{"formula": "Cu1 P3 Si2", "sg": "#9", "xc": "HSE06 with spin–orbit coupling", "thermoelectric power of the undoped crystal along its lowest-resistivity direction at 600 K [uV/K]": -82, "thermoelectric power of the undoped crystal along its lowest-resistivity direction at 900 K [uV/K]": -47, "S (undoped, second-best conducting axis, 600 K) [uV/K]": -819, "S (undoped, second-best conducting axis, 900 K) [uV/K]": -12, "intrinsic Seebeck coefficient along the least conductive principal axis at 600 K [uV/K]": 253, "intrinsic Seebeck coefficient along the least conductive principal axis at 900 K [uV/K]": -554}
{"formula": "As4 Ga4 S1 Zn1", "sg": "#160", "xc": "r2SCAN with spin–orbit coupling", "remark": "The undoped crystal's own electrons and holes change the coefficient by 10 μV/K or more up to 10¹⁸ per cm³ at 900 K, and the second set's often at heavier doping and lower temperature too. Those values hang on the gap, and on giving electrons and holes the same relaxation time. r2SCAN usually makes a gap too narrow. HSE06 gives these bands a gap of 1.32 eV", "thermoelectric power of the undoped crystal parallel to the a axis at 600 K [uV/K]": -482, "thermoelectric power of the undoped crystal parallel to the a axis at 900 K [uV/K]": -361, "undoped thermopower at 600 K with ∇T along c [uV/K]": -856, "undoped thermopower at 900 K with ∇T along c [uV/K]": -612}
{"formula": "Ba2 O2 Se1 Te1 Zn2", "sg": "#156", "xc": "HSE06 with spin–orbit coupling", "thermoelectric power of the undoped crystal parallel to the a axis at 900 K [uV/K]": -249, "undoped thermopower at 900 K with ∇T along c [uV/K]": -1011}
{"formula": "Cu1 Mo2 O8 Sb1", "sg": "#15", "xc": "r2SCAN with spin–orbit coupling", "remark": "The undoped crystal's own electrons and holes change the coefficient by 10 μV/K or more up to 10¹⁹ per cm³ at 600 K and up to 10²⁰ at 900 K, and the second set's often at heavier doping and lower temperature too. Those values, of which some even have their sign reversed, hang on the gap, and on giving electrons and holes the same relaxation time. r2SCAN usually makes a gap too narrow. HSE06 gives these bands a gap of 1.51 eV; The holes are so heavy that they may hop rather than move in bands, which the calculation assumes", "thermoelectric power of the undoped crystal at 600 K [uV/K]": -514, "thermoelectric power of the undoped crystal at 900 K [uV/K]": -382}
{"formula": "Ag3 S8 Sc3 Ti1", "sg": "#166", "xc": "r2SCAN with spin–orbit coupling", "remark": "The undoped crystal's own electrons and holes change the coefficient by 10 μV/K or more up to 10¹⁹ per cm³ at 900 K, and the second set's often at heavier doping and lower temperature too. Those values hang on the gap, and on giving electrons and holes the same relaxation time. r2SCAN usually makes a gap too narrow. HSE06 gives these bands a gap of 1.61 eV", "thermoelectric power of the undoped crystal parallel to the a axis at 600 K [uV/K]": 383, "thermoelectric power of the undoped crystal parallel to the a axis at 900 K [uV/K]": 301, "undoped thermopower at 600 K with ∇T along c [uV/K]": 735, "undoped thermopower at 900 K with ∇T along c [uV/K]": 546}
{"formula": "ordered GaSb0.125As0.875", "sg": "#216", "xc": "r2SCAN with spin–orbit coupling", "remark": "The undoped crystal's own electrons and holes change the coefficient by 10 μV/K or more up to 10¹⁸ per cm³ at 600 K and up to 10¹⁹ at 900 K, and the second set's often at heavier doping and lower temperature too. Those values, of which some even have their sign reversed, hang on the gap, and on giving electrons and holes the same relaxation time. r2SCAN usually makes a gap too narrow. HSE06 gives these bands a gap of 0.83 eV", "thermoelectric power of the undoped crystal at room temperature [uV/K]": -522, "thermoelectric power of the undoped crystal at 600 K [uV/K]": -253, "thermoelectric power of the undoped crystal at 900 K [uV/K]": -167}
{"formula": "Al2 Sn2 Sr3", "sg": "#71", "xc": "r2SCAN with spin–orbit coupling", "remark": "The undoped crystal's own electrons and holes change the coefficient by 10 μV/K or more up to 10²¹ per cm³ at 300 K, up to 10²¹ at 600 K and up to 10²¹ at 900 K, and the second set's often at heavier doping and lower temperature too. Those values, of which some even have their sign reversed, hang on the overlap, and on giving electrons and holes the same relaxation time. r2SCAN can close a real gap. HSE06 gives these bands no gap", "thermoelectric power of the undoped crystal at room temperature [uV/K]": -2, "thermoelectric power of the undoped crystal at 600 K [uV/K]": -6, "thermoelectric power of the undoped crystal at 900 K [uV/K]": -10}
{"formula": "Sb2 Te3", "sg": "#164", "xc": "r2SCAN with spin–orbit coupling", "remark": "The undoped crystal's own electrons and holes change the coefficient by 10 μV/K or more up to 10¹⁸ per cm³ at 300 K, up to 10¹⁹ at 600 K and up to 10²⁰ at 900 K, and the second set's often at heavier doping and lower temperature too. Those values hang on the gap, and on giving electrons and holes the same relaxation time. r2SCAN usually makes a gap too narrow. HSE06 gives these bands a gap of 0.16 eV", "thermoelectric power of the undoped crystal at room temperature [uV/K]": -20, "thermoelectric power of the undoped crystal at 600 K [uV/K]": -6, "thermoelectric power of the undoped crystal at 900 K [uV/K]": 1}
{"formula": "In4AsP3", "sg": "Amm2", "xc": "r2SCAN with spin–orbit coupling", "remark": "The undoped crystal's own electrons and holes change the coefficient by 10 μV/K or more up to 10¹⁸ per cm³ at 900 K, and the second set's often at heavier doping and lower temperature too. Those values hang on the gap, and on giving electrons and holes the same relaxation time. r2SCAN usually makes a gap too narrow. HSE06 gives these bands a gap of 1.06 eV", "thermoelectric power of the undoped crystal parallel to the a axis at 600 K [uV/K]": -428, "thermoelectric power of the undoped crystal parallel to the a axis at 900 K [uV/K]": -270, "intrinsic b-axis thermopower at 600 K [uV/K]": -499, "intrinsic b-axis thermopower at 900 K [uV/K]": -308, "undoped thermopower at 600 K with ∇T along c [uV/K]": -471, "undoped thermopower at 900 K with ∇T along c [uV/K]": -293}
{"formula": "Cd1 In2 Se4", "sg": "#121", "xc": "r2SCAN with spin–orbit coupling", "thermoelectric power of the undoped crystal parallel to the a axis at 600 K [uV/K]": -661, "thermoelectric power of the undoped crystal parallel to the a axis at 900 K [uV/K]": -435, "undoped thermopower at 600 K with ∇T along c [uV/K]": -723, "undoped thermopower at 900 K with ∇T along c [uV/K]": -482}
{"formula": "hexagonal Rb3Sb", "xc": "r2SCAN with spin–orbit coupling", "remark": "The undoped crystal's own electrons and holes change the coefficient by 10 μV/K or more up to 10¹⁹ per cm³ at 600 K and up to 10²⁰ at 900 K, and the second set's often at heavier doping and lower temperature too. Those values, of which some even have their sign reversed, hang on the gap, and on giving electrons and holes the same relaxation time. r2SCAN usually makes a gap too narrow. HSE06 gives these bands a gap of 0.59 eV", "thermoelectric power of the undoped crystal parallel to the a axis at room temperature [uV/K]": -615, "thermoelectric power of the undoped crystal parallel to the a axis at 600 K [uV/K]": -300, "thermoelectric power of the undoped crystal parallel to the a axis at 900 K [uV/K]": -212, "undoped thermopower at room temperature with ∇T along c [uV/K]": -613, "undoped thermopower at 600 K with ∇T along c [uV/K]": -302, "undoped thermopower at 900 K with ∇T along c [uV/K]": -217}
{"formula": "Ag3 S8 Sn1 Y3", "sg": "#166", "xc": "HSE06 with spin–orbit coupling", "thermoelectric power of the undoped crystal at 600 K [uV/K]": -122, "thermoelectric power of the undoped crystal at 900 K [uV/K]": -85}
{"formula": "Ag2 Hg1 S3 Se1 Sn1", "sg": "#8", "xc": "r2SCAN with spin–orbit coupling", "remark": "The undoped crystal's own electrons and holes change the coefficient by 10 μV/K or more up to 10¹⁸ per cm³ at 300 K, up to 10¹⁹ at 600 K and up to 10²⁰ at 900 K, and the second set's often at heavier doping and lower temperature too. Those values, of which some even have their sign reversed, hang on the gap, and on giving electrons and holes the same relaxation time. r2SCAN usually makes a gap too narrow. HSE06 gives these bands a gap of 0.83 eV", "thermoelectric power of the undoped crystal along its lowest-resistivity direction at room temperature [uV/K]": -172, "thermoelectric power of the undoped crystal along its lowest-resistivity direction at 600 K [uV/K]": -80, "thermoelectric power of the undoped crystal along its lowest-resistivity direction at 900 K [uV/K]": -48, "S (undoped, second-best conducting axis, 300 K) [uV/K]": -372, "S (undoped, second-best conducting axis, 600 K) [uV/K]": -193, "S (undoped, second-best conducting axis, 900 K) [uV/K]": -140}
{"formula": "Ba3 P4", "sg": "#43", "xc": "r2SCAN with spin–orbit coupling", "remark": "The undoped crystal's own electrons and holes change the coefficient by 10 μV/K or more up to 10¹⁸ per cm³ at 600 K and up to 10¹⁹ at 900 K, and the second set's often at heavier doping and lower temperature too. Those values, of which some even have their sign reversed, hang on the gap, and on giving electrons and holes the same relaxation time. r2SCAN usually makes a gap too narrow. HSE06 gives these bands a gap of 1.09 eV", "undoped thermopower at 600 K with ∇T along c [uV/K]": -128, "undoped thermopower at 900 K with ∇T along c [uV/K]": -235}
{"formula": "TlInS2", "sg": "R-3m", "xc": "HSE06 with spin–orbit coupling", "thermoelectric power of the undoped crystal parallel to the a axis at 600 K [uV/K]": -719, "thermoelectric power of the undoped crystal parallel to the a axis at 900 K [uV/K]": -469, "undoped thermopower at 600 K with ∇T along c [uV/K]": 177, "undoped thermopower at 900 K with ∇T along c [uV/K]": 101}
{"formula": "ordered Cd0.5Zn0.5O", "sg": "#31", "xc": "r2SCAN with spin–orbit coupling", "remark": "The undoped crystal's own electrons and holes change the coefficient by 10 μV/K or more up to 10¹⁹ per cm³ at 600 K and up to 10²⁰ at 900 K, and the second set's often at heavier doping and lower temperature too. Those values, of which some even have their sign reversed, hang on the gap, and on giving electrons and holes the same relaxation time. r2SCAN usually makes a gap too narrow. HSE06 gives these bands a gap of 1.47 eV", "thermoelectric power of the undoped crystal parallel to the a axis at room temperature [uV/K]": -536, "thermoelectric power of the undoped crystal parallel to the a axis at 600 K [uV/K]": -246, "thermoelectric power of the undoped crystal parallel to the a axis at 900 K [uV/K]": -159, "intrinsic b-axis thermopower at room temperature [uV/K]": -510, "intrinsic b-axis thermopower at 600 K [uV/K]": -241, "intrinsic b-axis thermopower at 900 K [uV/K]": -165}
{"formula": "As1 S3 Sb1", "sg": "#62", "xc": "HSE06 with spin–orbit coupling", "intrinsic b-axis thermopower at 900 K [uV/K]": -769}
{"formula": "Ba2GeTe2S2", "sg": "P21/m", "xc": "HSE06 with spin–orbit coupling", "thermoelectric power of the undoped crystal along its lowest-resistivity direction at 900 K [uV/K]": -718, "S (undoped, second-best conducting axis, 900 K) [uV/K]": 533, "intrinsic Seebeck coefficient along the least conductive principal axis at 900 K [uV/K]": 112}
{"formula": "MgHgSi2As4", "sg": "I-4", "xc": "HSE06 with spin–orbit coupling", "thermoelectric power of the undoped crystal parallel to the a axis at 900 K [uV/K]": -616, "undoped thermopower at 900 K with ∇T along c [uV/K]": -328}
{"formula": "CaAl2Si2-type BaCd2As2", "xc": "r2SCAN with spin–orbit coupling", "remark": "The undoped crystal's own electrons and holes change the coefficient by 10 μV/K or more up to 10¹⁹ per cm³ at 900 K, and the second set's often at heavier doping and lower temperature too. Those values hang on the gap, and on giving electrons and holes the same relaxation time. r2SCAN usually makes a gap too narrow. HSE06 gives these bands a gap of 0.88 eV", "thermoelectric power of the undoped crystal parallel to the a axis at 600 K [uV/K]": -413, "thermoelectric power of the undoped crystal parallel to the a axis at 900 K [uV/K]": -293, "undoped thermopower at 600 K with ∇T along c [uV/K]": 656, "undoped thermopower at 900 K with ∇T along c [uV/K]": 426}
{"formula": "NaTa3N5", "sg": "Cmcm", "xc": "HSE06 with spin–orbit coupling", "thermoelectric power of the undoped crystal at 600 K [uV/K]": 8, "thermoelectric power of the undoped crystal at 900 K [uV/K]": 9}
{"formula": "keutschite (AgCu2AsS4)", "xc": "HSE06 with spin–orbit coupling", "thermoelectric power of the undoped crystal at 600 K [uV/K]": -215, "thermoelectric power of the undoped crystal at 900 K [uV/K]": -29}
{"formula": "C4 Ir1 Sc3", "sg": "#71", "xc": "r2SCAN with spin–orbit coupling", "remark": "The undoped crystal's own electrons and holes change the coefficient by 10 μV/K or more up to 10²¹ per cm³ at 300 K, up to 10²¹ at 600 K and up to 10²¹ at 900 K, and the second set's often at heavier doping and lower temperature too. Those values hang on the overlap, and on giving electrons and holes the same relaxation time. r2SCAN can close a real gap", "undoped thermopower at room temperature with ∇T along c [uV/K]": 5, "undoped thermopower at 600 K with ∇T along c [uV/K]": 9, "undoped thermopower at 900 K with ∇T along c [uV/K]": 14}
{"formula": "ordered Hg0.5Zn0.5Se", "sg": "#115", "xc": "HSE06 with spin–orbit coupling", "thermoelectric power of the undoped crystal parallel to the a axis at 600 K [uV/K]": -518, "thermoelectric power of the undoped crystal parallel to the a axis at 900 K [uV/K]": -347, "undoped thermopower at 600 K with ∇T along c [uV/K]": -537, "undoped thermopower at 900 K with ∇T along c [uV/K]": -350}
{"formula": "Ba2 Ga1 O1 Sb1", "sg": "#11", "xc": "HSE06 with spin–orbit coupling", "intrinsic Seebeck coefficient along the least conductive principal axis at room temperature [uV/K]": 176, "intrinsic Seebeck coefficient along the least conductive principal axis at 600 K [uV/K]": 147, "intrinsic Seebeck coefficient along the least conductive principal axis at 900 K [uV/K]": 131}
{"formula": "Sc1 Se2 Tl1", "sg": "#166", "xc": "HSE06 with spin–orbit coupling", "thermoelectric power of the undoped crystal parallel to the a axis at 600 K [uV/K]": 171, "thermoelectric power of the undoped crystal parallel to the a axis at 900 K [uV/K]": 72, "undoped thermopower at 600 K with ∇T along c [uV/K]": 547, "undoped thermopower at 900 K with ∇T along c [uV/K]": 392}
{"formula": "Ag1 Bi1 O1 S1", "sg": "#129", "xc": "HSE06 with spin–orbit coupling", "thermoelectric power of the undoped crystal parallel to the a axis at 600 K [uV/K]": -268, "thermoelectric power of the undoped crystal parallel to the a axis at 900 K [uV/K]": -214, "undoped thermopower at 600 K with ∇T along c [uV/K]": -480, "undoped thermopower at 900 K with ∇T along c [uV/K]": -348}
{"formula": "ZrGeTe3Se", "sg": "Cmc21", "xc": "r2SCAN with spin–orbit coupling", "remark": "The undoped crystal's own electrons and holes change the coefficient by 10 μV/K or more up to 10¹⁸ per cm³ at 600 K and up to 10¹⁹ at 900 K, and the second set's often at heavier doping and lower temperature too. Those values hang on the gap, and on giving electrons and holes the same relaxation time. r2SCAN usually makes a gap too narrow. HSE06 gives these bands a gap of 0.84 eV", "thermoelectric power of the undoped crystal at room temperature [uV/K]": -42, "thermoelectric power of the undoped crystal at 600 K [uV/K]": -29, "thermoelectric power of the undoped crystal at 900 K [uV/K]": -7}
{"formula": "Bi3 La1 S6", "sg": "#11", "xc": "HSE06 with spin–orbit coupling", "thermoelectric power of the undoped crystal along its lowest-resistivity direction at 900 K [uV/K]": -219, "S (undoped, second-best conducting axis, 900 K) [uV/K]": -250, "intrinsic Seebeck coefficient along the least conductive principal axis at 900 K [uV/K]": 204}
{"formula": "Ag1 Pb1 Tb1", "sg": "#186", "xc": "r2SCAN with spin–orbit coupling", "remark": "The undoped crystal's own electrons and holes change the coefficient by 10 μV/K or more up to 10²⁰ per cm³ at 300 K, up to 10²⁰ at 600 K and up to 10²¹ at 900 K, and the second set's often at heavier doping and lower temperature too. Those values, of which some even have their sign reversed, hang on the overlap, and on giving electrons and holes the same relaxation time. r2SCAN can close a real gap. In the DFT code and without spin-orbit coupling, HSE06 gives these bands no gap", "thermoelectric power of the undoped crystal parallel to the a axis at room temperature [uV/K]": -14, "thermoelectric power of the undoped crystal parallel to the a axis at 600 K [uV/K]": -25, "thermoelectric power of the undoped crystal parallel to the a axis at 900 K [uV/K]": -30, "undoped thermopower at room temperature with ∇T along c [uV/K]": -26, "undoped thermopower at 600 K with ∇T along c [uV/K]": -43, "undoped thermopower at 900 K with ∇T along c [uV/K]": -48}
{"formula": "IrGeP", "sg": "Pmn21", "xc": "r2SCAN with spin–orbit coupling", "remark": "The undoped crystal's own electrons and holes change the coefficient by 10 μV/K or more up to 10¹⁸ per cm³ at 300 K, up to 10¹⁹ at 600 K and up to 10²⁰ at 900 K, and the second set's often at heavier doping and lower temperature too. Those values hang on the gap, and on giving electrons and holes the same relaxation time. r2SCAN usually makes a gap too narrow. HSE06 gives these bands a gap of 0.45 eV", "thermoelectric power of the undoped crystal at room temperature [uV/K]": 135, "thermoelectric power of the undoped crystal at 600 K [uV/K]": 105, "thermoelectric power of the undoped crystal at 900 K [uV/K]": 93}
{"formula": "B2 C3 Th2", "sg": "#58", "xc": "HSE06 with spin–orbit coupling", "thermoelectric power of the undoped crystal parallel to the a axis at room temperature [uV/K]": -13, "thermoelectric power of the undoped crystal parallel to the a axis at 600 K [uV/K]": -22, "thermoelectric power of the undoped crystal parallel to the a axis at 900 K [uV/K]": -27, "intrinsic b-axis thermopower at room temperature [uV/K]": -11, "intrinsic b-axis thermopower at 600 K [uV/K]": -17, "intrinsic b-axis thermopower at 900 K [uV/K]": -16}